Calculated properties

## TiPt2S2Se4 (P-3m1), +2% biaxial strain in the (0001) plane, other dimensions held
r2SCAN+D3(BJ) results
average nearest-neighbor distance ⟨dNN⟩: 2.504 Å
min. Pt–1NN distance: 2.506 Å
longest center-to-vertex distance in the Pt coordination polyhedron: 2.513 Å

## chalcopyrite-type CuPN2, +2.4% biaxial strain in (001), no Poisson relaxation
hybrid DFT (HSE06) results
average nearest-neighbor distance ⟨dNN⟩: 1.783 Å
min. Cu–1NN distance: 2.178 Å
longest center-to-vertex distance in the Cu coordination polyhedron: 2.178 Å

## NaGaAs (C2/m), +2.25% [001]/[010] shear strain
hybrid DFT (HSE06) results
average nearest-neighbor distance ⟨dNN⟩: 2.660 Å
min. Ga–1NN distance: 2.516 Å
longest center-to-vertex distance in the Ga coordination polyhedron: 2.612 Å

## Ca4Bi2O (I4/mmm), +4.5% shear strain between [001] and [110]
hybrid DFT (HSE06) results
average nearest-neighbor distance ⟨dNN⟩: 2.717 Å
min. Ca–1NN distance: 2.369 Å
longest center-to-vertex distance in the Ca coordination polyhedron: 2.702 Å

## 4H(a)-TaSe2, +4.5% biaxial strain in (0001), no Poisson relaxation
r2SCAN+D3(BJ) results
average nearest-neighbor distance ⟨dNN⟩: 2.636 Å
min. Se–1NN distance: 2.634 Å
longest center-to-vertex distance in the Se coordination polyhedron: 2.638 Å

## Mg4Ag5Bi (110) (P4/mmm), film 9.5 angstroms in thickness
DFT (r2SCAN) results
average nearest-neighbor distance ⟨dNN⟩: 2.832 Å
z_max − z_min of the slab's atomic positions: 8.195 Å
shortest interatomic distance: 2.769 Å

## cubic BAs (F-43m), +2.25% [110]/[001] shear strain
DFT (r2SCAN) results
average nearest-neighbor distance ⟨dNN⟩: 2.058 Å
min. As–1NN distance: 2.058 Å
longest center-to-vertex distance in the As coordination polyhedron: 2.088 Å

## rocksalt ThC (001), film 7.9 angstroms in thickness
DFT (r2SCAN) results
average nearest-neighbor distance ⟨dNN⟩: 2.544 Å
z_max − z_min of the slab's atomic positions: 5.208 Å
shortest interatomic distance: 2.485 Å

## V2OH2F2 (C2/c), +1.2% [010]/[001] shear strain
hybrid DFT (HSE06) results
average nearest-neighbor distance ⟨dNN⟩: 1.847 Å
min. O–1NN distance: 1.757 Å
longest center-to-vertex distance in the O coordination polyhedron: 1.758 Å

## NiCN2 (P6_3/mmc), in the unit cell of PbCN2
DFT (r2SCAN) results
average nearest-neighbor distance ⟨dNN⟩: 1.598 Å
⟨d⟩ from the Ni site to its 6 NNs: 2.635 Å

## VBiO3 (Pm-3m), in the unit cell of AlBiO3
DFT (r2SCAN) results
average nearest-neighbor distance ⟨dNN⟩: 2.034 Å
⟨d⟩ from the V site to its 6 NNs: 1.879 Å

## double perovskite Ca3WO6, +2.25% [100]/[010] shear strain
DFT (r2SCAN) results
average nearest-neighbor distance ⟨dNN⟩: 2.037 Å
min. Ca–1NN distance: 2.243 Å
longest center-to-vertex distance in the Ca coordination polyhedron: 2.769 Å

## Pt4Ru5 (I4/mmm), in the unit cell of Ag4Ru5
DFT (r2SCAN) results
average nearest-neighbor distance ⟨dNN⟩: 2.717 Å
⟨d⟩ from the Pt site to its 12 NNs: 2.835 Å

## Ti2Al3 (110) (P4/m), film 17.7 angstroms in thickness
DFT (r2SCAN) results
average nearest-neighbor distance ⟨dNN⟩: 2.718 Å
z_max − z_min of the slab's atomic positions: 16.82 Å
shortest interatomic distance: 2.680 Å

## CoSn2 (I4/mcm), +1.6% biaxial strain in (100), no Poisson relaxation
DFT (r2SCAN) results
average nearest-neighbor distance ⟨dNN⟩: 2.730 Å
min. Co–1NN distance: 2.730 Å
longest center-to-vertex distance in the Co coordination polyhedron: 2.759 Å

## ordered K0.25Cs0.75I (Cmmm), in the unit cell of KTl3I4
DFT (PBEsol) results
average nearest-neighbor distance ⟨dNN⟩: 3.386 Å
⟨d⟩ from the Cs site to its 6 NNs: 3.512 Å

## C3H3BrN2O3 (P21/m), +1% biaxial strain in the (100) plane, other dimensions held
HSE06+D3 results
average nearest-neighbor distance ⟨dNN⟩: 1.270 Å
min. O–1NN distance: 1.221 Å
longest center-to-vertex distance in the O coordination polyhedron: 1.440 Å

## HfNbPd, film, in (100) orientation,, thickness: approx. 8 Å, indexing: ordered cell, substitution: Ag for outermost Pd
DFT (PBEsol) results
average nearest-neighbor distance ⟨dNN⟩: 2.706 Å
thickness between the outermost atoms: 7.010 Å
distance from a substituted site to the nearest host atom in the film: 2.829 Å

## ZnSi (Pnma), in the unit cell of MgSi
DFT (r2SCAN) results
average nearest-neighbor distance ⟨dNN⟩: 2.463 Å
⟨d⟩ from the Zn site to its 6 NNs: 2.851 Å

## ceria (CeO2) (Fm-3m), (111) surface, 15.6 Å film
hybrid DFT (HSE06) results
average nearest-neighbor distance ⟨dNN⟩: 2.312 Å
z_max − z_min of the slab's atomic positions: 13.91 Å
shortest interatomic distance: 2.290 Å

## ordered GaP0.2As0.8 (I-4), in the unit cell of In5PAs4
DFT (r2SCAN) results
average nearest-neighbor distance ⟨dNN⟩: 2.600 Å
⟨d⟩ from the Ga site to its 4 NNs: 2.628 Å

## AgCuNiSn (10-10) (R-3m), film 6.3 angstroms in thickness
DFT (r2SCAN) results
average nearest-neighbor distance ⟨dNN⟩: 2.554 Å
z_max − z_min of the slab's atomic positions: 5.683 Å
shortest interatomic distance: 2.391 Å

## Ta5Ru (010) (Cmmm), film 20.5 angstroms in thickness
DFT (r2SCAN) results
average nearest-neighbor distance ⟨dNN⟩: 2.756 Å
z_max − z_min of the slab's atomic positions: 18.29 Å
shortest interatomic distance: 2.672 Å

## NaUO4 (R-3m), +3.6% biaxial strain in the (0001) plane, other dimensions held
DFT (r2SCAN) results
average nearest-neighbor distance ⟨dNN⟩: 2.149 Å
min. O–1NN distance: 1.840 Å
longest center-to-vertex distance in the O coordination polyhedron: 2.386 Å